{"formula": "WCoSmNaO₆", "sg": "P2₁", "case": "at 300 kelvin", "xc": "r2SCAN+U", "phononic part of the thermal conductivity [W/(m K)]": 3.7, "isotopically pure κph [W/(m K)]": 3.7, "κph with boundary scattering for 100 nm grains [W/(m K)]": 2.5, "lattice thermal diffusivity [mm²/s]": 1.3, "CV [MJ/(m³ K)]": 2.78, "anharmonic phonon linewidth as a percentage of phonon frequency (weighted by heat capacity)": 2.7}